Calculated properties

Crystal	Space group	Method	Result
CaHfSiO5	C2/c	DFT-r2SCAN	unit cell volume 404.0 Å³; number of formula units Z 4
rhombohedral ordered KTa0.5Nb0.5O3	#160	DFT-PBE	unit cell volume (hexagonal axes) 397.0 Å³; number of atoms in the cell 30
Ag9Au	P4/mmm	EAM (force field)	unit cell volume 170.3 Å³; number of atoms in the cell 10; volume per atom 17.03 Å³
InGaN2	Pmc21	PET-MAD-S 1.6 (machine-learned potential)	unit cell volume 106.6 Å³; number of atoms in the cell 8
CaZnO2	P3m1	rigid-ion Morse (force field)	unit cell volume (Z = 1) 59.89 Å³; volume per atom 14.97 Å³
cubic AlCu2Nb	#225	vdW-DF-C09	unit cell volume (Z = 4) 221.3 Å³; volume per atom 13.83 Å³
monoclinic As4La3P2Y3	#5	DFT-r2SCAN	unit cell volume (24 atoms) 638.1 Å³
tetragonal AgRa2Te4Tl	#121	DFT-r2SCAN	unit cell volume (16 atoms) 572.8 Å³; volume per atom 35.80 Å³
orthorhombic Cl7CsSb2	#62	DFT-r2SCAN	unit cell volume 1357 Å³; number of formula units Z 4
orthorhombic As5GaIn4	#44	DFT (LDA)	unit cell volume 529.7 Å³; number of formula units Z 2; volume per atom 26.48 Å³
SiGe3	P3m1	DFT-PBE	unit cell volume (4 atoms) 91.86 Å³; volume per atom 22.96 Å³
Co2SiO4	Pnma	DFT-HSE06	unit cell volume 296.0 Å³; number of formula units Z 4
β-silicon nitride	-	DFT-PBE	unit cell volume 148.9 Å³; number of formula units Z 2
monoclinic AlGa4InN6	#8	DFT-r2SCAN	unit cell volume 283.9 Å³; number of formula units Z 2
Mn3OF5	Cmmm	r²SCAN+U	unit cell volume 445.7 Å³; number of atoms in the cell 36
orthorhombic Ba2Cu2O3S	#69	SevenNet-0 (machine-learned potential)	unit cell volume (Z = 4) 568.7 Å³